compound  symmetry  method  result
ScMgAl4  F-43m  DFT (r2SCAN)  number of electrons in occupied 3d states per Sc atom 1.9; centroid of the occupied Sc 3d PDOS (E_F = 0) -1.55 eV; number of electrons in occupied 3p states per Al atom 2.5; centroid of the occupied Al 3p PDOS (E_F = 0) -3.64 eV
Ba3SrIn4  P4/mmm, tetragonal  DFT (r2SCAN)  number of electrons in occupied 5p states per Ba atom 6.0; centroid of the occupied Ba 5p PDOS (E_F = 0) -14.18 eV; number of electrons in occupied 5s states per In atom 1.7; centroid of the occupied In 5s PDOS (E_F = 0) -5.05 eV; number of electrons in occupied 5p states per In atom 2.6; centroid of the occupied In 5p PDOS (E_F = 0) -1.14 eV
Co(H2SeO3)2Cl2·2H2O  P21/c  r²SCAN+U+rVV10  number of electrons in occupied 3d states per Co atom 7.2; occupied Co 3d band centre relative to the VBM -2.19 eV; number of electrons in occupied 1s states per H atom 0.3; occupied H 1s band centre relative to the VBM -7.29 eV; number of electrons in occupied 4p states per Se atom 2.1; occupied Se 4p band centre relative to the VBM -5.71 eV
Heusler AgAuZn2  -  DFT (r2SCAN)  number of electrons in occupied 4d states per Ag atom 9.9; centroid of the occupied Ag 4d PDOS (E_F = 0) -5.43 eV; number of electrons in occupied 5d states per Au atom 9.8; centroid of the occupied Au 5d PDOS (E_F = 0) -5.18 eV; number of electrons in occupied 3d states per Zn atom 10; centroid of the occupied Zn 3d PDOS (E_F = 0) -7.89 eV
La3AcRu  C2/m, monoclinic  DFT (r2SCAN)  number of electrons in occupied 5d states per La atom 2.1; centroid of the occupied La 5d PDOS (E_F = 0) -1.35 eV; number of electrons in occupied 4f states per La atom 0.1; centroid of the occupied La 4f PDOS (E_F = 0) -1.68 eV; number of electrons in occupied 6d states per Ac atom 2.2; centroid of the occupied Ac 6d PDOS (E_F = 0) -1.16 eV
ameghinite (NaB3O3(OH)4)  -  DFT (r2SCAN)  number of electrons in occupied 1s states per H atom 0.4; occupied H 1s band centre relative to the VBM -6.20 eV; number of electrons in occupied 2p states per B atom 1.1; occupied B 2p band centre relative to the VBM -5.01 eV; number of electrons in occupied 2p states per O atom 4.9; occupied O 2p band centre relative to the VBM -3.17 eV
LaSn3  P63/mmc, hexagonal  DFT (r2SCAN)  number of electrons in occupied 5p states per Sn atom 2.4; centroid of the occupied Sn 5p PDOS (E_F = 0) -2.88 eV
Rb3Y2PuTe6  C2/m  r²SCAN+rVV10  number of electrons in occupied 5s states per Te atom 1.7; occupied Te 5s band centre relative to the VBM -10.19 eV; number of electrons in occupied 5p states per Te atom 4.8; occupied Te 5p band centre relative to the VBM -1.83 eV
C12H18O5  Pc, monoclinic  r²SCAN+rVV10  number of electrons in occupied 2p states per C atom 2.7; occupied C 2p band centre relative to the VBM -4.86 eV; number of electrons in occupied 1s states per H atom 0.7; occupied H 1s band centre relative to the VBM -4.81 eV; number of electrons in occupied 2p states per O atom 4.6; occupied O 2p band centre relative to the VBM -3.46 eV
AgCo2GaF8  C2/m, monoclinic  r²SCAN+U  number of electrons in occupied 4d states per Ag atom 9.9; occupied Ag 4d band centre relative to the VBM -1.14 eV; number of electrons in occupied 3d states per Co atom 7.1; occupied Co 3d band centre relative to the VBM -3.68 eV; number of electrons in occupied 4s states per Ga atom 0.4; occupied Ga 4s band centre relative to the VBM -8.90 eV
CuScSnSe3  P21/m, monoclinic  DFT (r2SCAN)  number of electrons in occupied 4p states per Se atom 4.7; occupied Se 4p band centre relative to the VBM -3.09 eV
LaZrO2N  Pnma  DFT (r2SCAN)  number of electrons in occupied 2p states per O atom 4.9; occupied O 2p band centre relative to the VBM -3.43 eV; number of electrons in occupied 2p states per N atom 4.1; occupied N 2p band centre relative to the VBM -1.29 eV
PdSCl2  P-1, triclinic  r²SCAN+rVV10  number of electrons in occupied 4d states per Pd atom 8.8; occupied Pd 4d band centre relative to the VBM -2.18 eV; number of electrons in occupied 3p states per S atom 4.0; occupied S 3p band centre relative to the VBM -4.05 eV; number of electrons in occupied 3p states per Cl atom 5.3; occupied Cl 3p band centre relative to the VBM -2.98 eV
ZnGa3ON3  P1, triclinic  DFT (r2SCAN)  number of electrons in occupied 2p states per O atom 5.1; occupied O 2p band centre relative to the VBM -4.19 eV; number of electrons in occupied 2p states per N atom 4.4; occupied N 2p band centre relative to the VBM -2.80 eV
Ba3Zn6Si4TeO20  C2/m, monoclinic  DFT (r2SCAN)  number of electrons in occupied 5s states per Te atom 0.7; occupied Te 5s band centre relative to the VBM -9.24 eV; number of electrons in occupied 5p states per Te atom 1.2; occupied Te 5p band centre relative to the VBM -5.36 eV; number of electrons in occupied 2p states per O atom 5.3; occupied O 2p band centre relative to the VBM -2.94 eV
Ni14CuAl  Amm2, orthorhombic  DFT (r2SCAN)  number of electrons in occupied 3d states per Ni atom 8.8; centroid of the occupied Ni 3d PDOS (E_F = 0) -2.24 eV; number of electrons in occupied 3d states per Cu atom 9.7; centroid of the occupied Cu 3d PDOS (E_F = 0) -3.33 eV; number of electrons in occupied 3p states per Al atom 2.6; centroid of the occupied Al 3p PDOS (E_F = 0) -4.49 eV